DFT results

At the r2SCAN+rVV10 level, Ba$_2$InTaO$_6$ (Fm$\bar{3}$m) shows a unit cell volume (40 atoms) of 567.2 Å³.
According to r2SCAN+rVV10, HfSeS2 (P21/m) has a unit cell volume of 169.8 Å³ and a number of formula units Z of 2.
According to r2SCAN, Pd$_6$NiSn (P4/mmm) has a unit cell volume of 120.1 Å³, a number of atoms in the cell of 8 and a volume per atom of 15.01 Å³.
At the PBEsol level, NaBiSn2O6 (C2/m) shows a unit cell volume (Z = 2) of 327.0 Å³.
At the HSEsol level, CsAgSiTe$_3$ (Cmcm) shows a unit cell volume of 1820 Å³, a number of formula units Z of 8 and a volume per atom of 37.91 Å³.
At the TPSS level, Hf2CAs (R3m) shows a unit cell volume (hexagonal axes, Z = 3) of 189.7 Å³ and a volume per atom of 15.81 Å³.
At the MACE-MPA-0 (machine-learned potential) level, InGaN$_2$ (P3m1) shows a unit cell volume of 55.32 Å³, a number of formula units Z of 1 and a volume per atom of 13.83 Å³.
According to mBEEF, Al3B4N5As2 (Imm2) has a unit cell volume of 273.9 Å³ and a number of formula units Z of 2.
At the SevenNet-l3i5 (machine-learned potential) level, LiMg (P$\bar{6}$m2) shows a unit cell volume of 42.39 Å³, a number of formula units Z of 1 and a volume per atom of 21.19 Å³.
According to PET-OMat-S (machine-learned potential), CdZn3S2Se2 (Amm2) has a unit cell volume of 373.2 Å³ and a number of formula units Z of 2.
According to r2SCAN, W$_3$SiN$_6$ (P6$_3$/mcm) has a unit cell volume of 209.4 Å³, a number of formula units Z of 2 and a volume per atom of 10.47 Å³.
At the PBEsol level, ZrFeGa (P$\bar{6}$2m) shows a unit cell volume (9 atoms) of 135.4 Å³ and a volume per atom of 15.04 Å³.
According to r2SCAN, ZnPt2RhO6 (Cmmm) has a unit cell volume (Z = 2) of 222.2 Å³.
According to PBEsol, Nb$_4$O$_5$ (I4/m) has a unit cell volume (18 atoms) of 193.3 Å³ and a volume per atom of 10.74 Å³.
At the PBEsol level, RbAu3Te2 (P-3m1) shows a unit cell volume (6 atoms) of 191.6 Å³ and a volume per atom of 31.93 Å³.
At the r2SCAN level, LiBaP$_7$ (Ama2) shows a unit cell volume of 900.4 Å³, a number of atoms in the cell of 36 and a volume per atom of 25.01 Å³.